Computed values

| formula | space group | method | spectral reflectance R(λ) at 450 nm [%] | spectral reflectance R(λ) at 550 nm [%] | spectral reflectance R(λ) at 633 nm [%] | spectral reflectance R(λ) at 650 nm [%] |
|---|---|---|---|---|---|---|
| molybdenum selenide Mo9Se11 | P63/m | r2SCAN meta-GGA | 38 | 37 | 35 | 37 |
| La3NiRh2InSn2 | Amm2 | r2SCAN meta-GGA | 50 | 53 | 55 | 56 |
| Cu2ZnSnTe3Se | Cm | r2SCAN+rVV10 | 32 | 31 | 28 | 28 |
| CaAg | Pnma | r2SCAN meta-GGA | 69 | 71 | 68 | 68 |
| YPd12In3 intermetallic | P4/mmm | r2SCAN meta-GGA | 55 | 66 | 60 | 59 |
| Ca2PdAu3 | Pmm2 | r2SCAN meta-GGA | 43 | 41 | 44 | 46 |
| Cu5AuZn6 intermetallic | Cmmm | r2SCAN meta-GGA | 57 | 61 | 77 | 83 |
| Ti2Ni5Pt intermetallic | Pbam | r2SCAN meta-GGA | 68 | 65 | 67 | 68 |
| HfFeCoSn intermetallic | F-43m | r2SCAN meta-GGA | 45 | 41 | 42 | 41 |
| NbWMo4 intermetallic | C2/m | r2SCAN meta-GGA | 60 | 56 | 60 | 61 |
| Ca2Pt4Al3 intermetallic | Cmce | r2SCAN meta-GGA | 48 | 56 | 61 | 63 |
| ScPt intermetallic | Cmcm | r2SCAN meta-GGA | 43 | 58 | 60 | 60 |
| Zr4BiSbAs2 | P-6m2 | r2SCAN meta-GGA | 48 | 46 | 47 | 47 |
| magnesium iron phosphide MgFe4P12 | Im-3 | r2SCAN meta-GGA | 47 | 43 | 41 | 41 |
| Sc2RhCuGa4 intermetallic | Amm2 | r2SCAN meta-GGA | 48 | 50 | 56 | 56 |
| TiV2W intermetallic | P4/mmm | r2SCAN meta-GGA | 50 | 51 | 54 | 55 |
| CrFeAl | I4mm | r2SCAN meta-GGA | 53 | 56 | 54 | 53 |
| La4Rh3Ga intermetallic | Pmm2 | r2SCAN meta-GGA | 52 | 55 | 54 | 54 |
| Ba3Mg intermetallic | P4/mmm | r2SCAN meta-GGA | 44 | 47 | 54 | 56 |
| MgPdGa | Pnma | r2SCAN meta-GGA | 45 | 63 | 69 | 69 |
| calcium ruthenium indium nitride Ca2RuInN | P4/mmm | r2SCAN meta-GGA | 64 | 65 | 66 | 66 |
| LaRhCuSn2 intermetallic | P4/nmm | r2SCAN meta-GGA | 49 | 54 | 55 | 55 |
| Ta2C | Pnma | r2SCAN meta-GGA | 48 | 51 | 53 | 53 |
| magnesium vanadium germanide MgVGe | P4/nmm | r2SCAN meta-GGA | 46 | 46 | 48 | 49 |